formula, symmetry, system, theory, remark, result
Nb₃Ru₅, No. 65, -, DFT-r2SCAN, -, mean imaginary part of the interband dielectric function from 800 to 2500 nm 45
CaLa₂BiN, No. 123, -, r2SCAN+rVV10, -, heat of formation -1.2 eV per atom
HfGeSe, No. 129, electrons as charge carriers, r2SCAN + SOC, "The undoped crystal's own electrons and holes change the coefficient by 10 μV/K or more up to 10²⁰ per cm³ at 300 K, up to 10²¹ at 600 K and up to 10²¹ at 900 K, and the second set's often at heavier doping and lower temperature too. Those values, of which some even have their sign reversed, hang on the overlap, and on giving electrons and holes the same relaxation time. r2SCAN can close a real gap. HSE06 gives these bands no gap", S at carrier concentration 1e+18 cm⁻³ and T = 900 K 23 μV/K; S at carrier concentration 1e+19 cm⁻³ and T = 900 K 23 μV/K; S at carrier concentration 1e+20 cm⁻³ and T = 900 K 13 μV/K
RhPtNi₂, No. 99, -, vdW-DF2, -, density of states N(E) averaged over approximately E_F ± 0.2 eV 1.751 states/eV per atom; average band velocity magnitude at E_F 2.454 10⁵ m/s; spin polarization near the Fermi level -14.39 %; maximum atom-resolved spin moment 0.488 Bohr magnetons